Calculated properties

Within r2SCAN, intrinsic part, bands filled at 300 K, Ru3Ti5 [P4/mmm] is found to have a r²SCAN intrinsic SHC for a spin current polarized along its flow direction of 71 ħ/e S/cm and a spin-Hall conductivity (SHC) at the r²SCAN level of 72 ħ/e S/cm.
AgPt [P-6m2] was studied in r2SCAN, intrinsic part, bands filled at 300 K, where its r²SCAN intrinsic SHC for a spin current polarized along its flow direction equals 45 ħ/e S/cm and its spin-Hall conductivity (SHC) at the r²SCAN level equals 1063 ħ/e S/cm.